Computed values

Within r2SCAN+rVV10 with HSE06 band edges, a lithium dopant on a mercury site in Cd3 Hg1 Te4 (P-4m2) (in the growth regime where the defect forms most readily) is found to have a defect formation energy at mid-gap of 0.20 eV.
Within r2SCAN with HSE06 band edges, a scandium monovacancy in Er3 K4 O8 Sc1 (R-3m) (in the growth regime where the defect forms most readily) is found to have a defect formation energy at mid-gap of 0.81 eV.
Within r2SCAN with HSE06 band edges, a tin dopant on an indium site in indium vanadate-III (in the growth regime where the defect forms most readily) is found to have a defect formation energy at mid-gap of -0.32 eV.
Within r2SCAN with HSE06 band edges, a magnesium dopant on a neodymium site in Bi2 Br1 Nd1 O4 (P4/mmm) (in the growth regime where the defect forms most readily) (remark: further charges may be stable) is found to have a defect formation energy at mid-gap of 1.68 eV.
Within r2SCAN with HSE06 band edges, a sulfur antisite on the tellurium site in Cu2 Hg1 S2 Si1 Te2 (C2) (in the growth regime where the defect forms most readily) is found to have a defect formation energy at mid-gap of 0.30 eV.
A nitrogen dopant on a sulfur site in Au1 Ba1 F1 S1 (Cmme) (in the growth regime where the defect forms most readily) was studied in r2SCAN with HSE06 band edges, where its defect formation energy at mid-gap equals 3.68 eV.
Ca vacancy in perovskite CaZrS3 (Pnma) (in the growth that favours it most) was studied in r2SCAN with HSE06 band edges (remark: further charges may be stable), where its defect formation energy at mid-gap equals 1.54 eV.
F on S's site in rock-salt BaS (Fm-3m) (in the growth that favours it most) was studied in r2SCAN+rVV10 with HSE06 band edges, where its defect formation energy at mid-gap equals -0.69 eV.